Simulation summary

Task: estimate the DFT (r2SCAN) result for ThUCP (space group P4/nmm, No. 129).
Answer: density 10.23 g/cm³, energy above competing phases 150 meV/atom, cohesive energy 6.45 eV/atom and states at Fermi level 0.75 per eV per atom

Q: What does DFT (PBEsol) give for Y$_2$PtAu (space group Fm-3m, No. 225) (wavelength: 633, thickness: 10)?
A: The chroma C* is 8, the share of sunlight that a flat surface absorbs is 40 %, the share of daylight that a film 10 nm thick passes is 53 % and the width of the hyperbolic range of photon energy is 0.00 eV.

Task: estimate the DFT (PBEsol) result for Ga2AlAs3 (space group I-4m2).
Answer: mean electron mass 0.05 m_e

Task: estimate the HSE06 under pressure (with r2SCAN+rVV10's cells and pressures) result for CsCuBr$_2$ (space group C2/c, No. 15).
Answer: least direct HSE06 gap's slope with the logarithm of the volume -1.94 eV

Q: What does DFT (r2SCAN) give for Y$_2$GeSiO$_7$ (space group Cm, No. 8) (remark: doubtful)?
A: The hole mass (harmonic mean over directions) is 2.814 m_e.

Q: What does DFT-LDA give for MgZnSe$_2$ (space group P3m1, No. 156)?
A: The elastic constant C13 is 40.32 GPa, the elastic constant C33 is 104.0 GPa, the elastic constant C44 is 16.00 GPa, the Poisson's ratio (Hill average) is 0.348, the longitudinal speed of sound in a polycrystal is 4.453 km/s and the transverse speed of sound in a polycrystal is 2.151 km/s.

Q: What does DFT (r2SCAN) give for NaCa$_3$RuO$_6$ (space group R-3c, No. 167)?
A: The density is 4.15 g/cm³, the energy above competing phases is -28 meV/atom and the cohesive energy is 5.25 eV/atom.

Task: estimate the DFT (r2SCAN) result for ScMg3 (space group Fm-3m).
Answer: net moment 0.0 μB/atom